Q: What does DFT (r2SCAN) give for Sn$_{4}$Zn$_{3}$PdSr$_{2}$ (P$\bar{4}$m2)?
A: The unit cell volume is 240.5 Å³ and the number of atoms in the cell is 10.